When TiTa2W5 (Pm) is calculated with MACE-MPA-0 (machine-learned potential), the unit-cell volume is 132.6 Å³ and the number of atoms in the cell is 8.
When trigonal Ca3 In2 Te4 (P-3m1) is calculated with r²SCAN, the unit-cell volume is 293.1 Å³ and the number of formula units Z is 1.
When monoclinic As1 K3 P2 (C2/c) is calculated with LDA, the unit-cell volume (24 atoms) is 722.3 Å³.
When orthorhombic ruthenium(VI) oxide (RuO3) (Pnma) is calculated with r²SCAN+rVV10, the unit-cell volume (16 atoms) is 173.0 Å³.
We ran PET-OMAD-S (machine-learned potential) on Ta11W (Cmmm) and found that its unit-cell volume (Z = 2) is 419.5 Å³ and its volume per atom is 17.48 Å³.
We ran GGA-PBEsol on orthorhombic As1 Eu2 P3 Rh4 (Amm2) and found that its unit-cell volume is 320.5 Å³ and its number of formula units Z is 2.
When orthorhombic Ge1 Mn1 S2 (Pmmm) is calculated with PET-OMat-S (machine-learned potential), the unit-cell volume (4 atoms) is 74.23 Å³.
When monoclinic As1 In6 P5 (Cm) is calculated with GGA-PBEsol, the unit-cell volume is 617.0 Å³ and the number of formula units Z is 2.
When monoclinic Ge1 Si3 Ti2 V2 (Pm) is calculated with GGA-PBEsol, the unit-cell volume is 112.8 Å³, the number of formula units Z is 1 and the volume per atom is 14.10 Å³.
We ran r²SCAN+rVV10 on tetragonal Ge1 Pb3 Te4 (P4/mmm) and found that its unit-cell volume (8 atoms) is 260.2 Å³.
When Pd5PtAg2 (P2/m) is calculated with r²SCAN, the unit-cell volume (Z = 1) is 123.6 Å³ and the volume per atom is 15.45 Å³.
When monoclinic Hg2 S1 Se1 (Cm) is calculated with LDA, the unit-cell volume (16 atoms) is 422.6 Å³.